| crystal | space group | theory | result |
|---|---|---|---|
| Ge$_5$C$_2$F$_2$ | P$\bar{3}$m1 | r²SCAN+rVV10 | cell volume V (54 atoms) 968.2 Å³ |
| Cd$_3$C$_2$O$_5$(CO$_3$)$_2$ | C2 | r2SCAN | volume of the conventional unit cell 416.2 Å³; number of formula units Z 2 |
| CsZrBr3 | P-6m2 | r²SCAN+rVV10 | unit cell volume (Z = 2) 324.7 Å³; volume per atom 32.47 Å³ |
| TaV$_3$Ir$_2$Co$_4$ | Amm2 | r2SCAN | unit cell volume 250.6 Å³; number of formula units Z 2 |